Calculated properties

crystal; space group; system; method; remark; ΔEf [eV per atom]
ZrCu₂P₂; P3̄m1, no. 164; -; DFT (r2SCAN); -; -0.8
Mg2NiO3; C2/m; -; r²SCAN+U; -; -2.4
C14H20Se4; P21/c; -; r²SCAN+rVV10; -; 0.1
Rb₆Na₂Au₄BiSb₃; Cm, no. 8; -; PET-OMat-S+D3(BJ) (machine-learned potential); -; -0.4
TiIrPtZn; F4̄3m, no. 216; -; DFT (r2SCAN); -; -0.8
La₂Y₂GePTe₂; Cmmm, no. 65; (1,1) superlattice; PET-MAD-S 1.6 (machine-learned potential); -; -1.5
Ba10Bi4O3; I4/mmm; -; DFT (r2SCAN); -; -1.7
C₄H₁₀F₄GeS₂; P2₁/c, no. 14; -; r²SCAN+rVV10+SOC; -; -0.8
HfTeCl₂; R3m, no. 160; -; PET-MAD-S 1.6 (machine-learned potential); -; -1.1
Rh₅Sn₇; I4mm, no. 107; -; DFT (r2SCAN); -; -0.5
Zr₂GeN₄; Cmce, no. 64; -; DFT (r2SCAN); -; -1.2
NbCoSi; Pnma; -; BEEF-vdW; doubtful: it includes the strain energy of another functional's geometry; -0.7